First-principles data

* Na2MoBr6 (space group R-3): r²SCAN+U+rVV10 vibrational entropy at 50 K 70.2 J/(mol K), vibrational entropy at 100 K 165.6 J/(mol K), vibrational entropy at 200 K 297.9 J/(mol K), vibrational entropy at 298 K 383.4 J/(mol K), vibrational entropy at 600 K 537.3 J/(mol K), vibrational entropy at 1000 K 651.6 J/(mol K)